When MnRh₃In₂ (space group Cmmm, No. 65) is calculated with DFT (r2SCAN), the saturation magnetization is 0.59 T and the spin polarization ratio at the Fermi level is 1 %. When Rb₂CdPuO₆ (space group Fm3̄m, No. 225) is calculated with DFT (r2SCAN), the saturation magnetization is 0.15 T and the spin polarization ratio at the Fermi level is -100 %. We ran DFT (r2SCAN) on Mn₃Fe (space group Pmmm, No. 47) and found that its saturation magnetization is 1.22 T and its spin polarization ratio at the Fermi level is -34 %. We ran DFT (r2SCAN) on InAl₂CrS₆ (space group C2/c, No. 15) and found that its saturation magnetization is 0.17 T. We ran DFT (r2SCAN) on Ti₃Nb₃Al₂ (space group Pmmm, No. 47) and found that its saturation magnetization is 0.010 T and its spin polarization ratio at the Fermi level is -7 %. When Ba₆NiAg₂ (space group P2₁/c, No. 14) is calculated with DFT (r2SCAN), the saturation magnetization is 0.019 T and the spin polarization ratio at the Fermi level is 9 %. We ran DFT (r2SCAN) on Cs₄Na₃CeF₁₂ (space group Im3̄m, No. 229) and found that its saturation magnetization is 0.031 T and its spin polarization ratio at the Fermi level is -100 %. When Ni₉Pt₂Sb (space group P4/mmm, No. 123) is calculated with DFT (r2SCAN), the saturation magnetization is 0.47 T and the spin polarization ratio at the Fermi level is -62 %. When FePd₂ (space group Immm, No. 71) is calculated with DFT (r2SCAN), the saturation magnetization is 1.06 T and the spin polarization ratio at the Fermi level is -48 %. We ran DFT (r2SCAN) on La₅Sc (space group Cmmm, No. 65) and found that its saturation magnetization is 0.057 T and its spin polarization ratio at the Fermi level is 12 %.